triclinic AsNiO3 in No. 1
functional: r2SCAN+DMFT at 600 K
relative contribution of one type of magnetic ion to the states at the poorer band edge (DMFT): 40 %